r²SCAN gives LiTaFe2H6 [Fm-3m] (no spin) a density of 7.62 g/cc, a cohesive energy (E_coh) of 3.22 eV atom⁻¹ and an electronic DOS g(EF) of 0.45 per eV per atom.
GGA-PBE predicts that Nb3Mo2N6 [P-6m2, No. 187] has a compression modulus of 322 GPa.
r²SCAN gives TcIrAl2 [Fm-3m] a cell volume per atom of 13.6 Å3/atom.
r²SCAN predicts that BeSnB2O5 [P21/c, No. 14] has a density of 3.93 g/cc, a decomposition energy (negative if stable) of 17 meV/atom and a cohesive energy (E_coh) of 6.13 eV atom⁻¹.
GGA-PBEsol predicts that calcite CaCO3 [R-3c, No. 167] ((0001) biaxial strain, ε = +0.8%) has a strain energy of 0.575 meV/atom and a direction-averaged in-plane stress σip (positive for tension) of 1.095 GPa.
PET-OMat-S (machine-learned potential) gives half-Heusler VCoSn a polycrystalline longitudinal elastic wave velocity vl of 5.060 km s⁻¹, a shear sound speed (polycrystalline) of 2.422 km s⁻¹ and a Debye temperature from elastic constants of 319.9 K.
r²SCAN gives Y2C6Te3 [P-3m1, No. 164] a formation energy per atom of -0.73 eV atom⁻¹.
HSE predicts that CsSnSiH [P3m1, No. 156] has a theoretical band gap of 1.47 eV.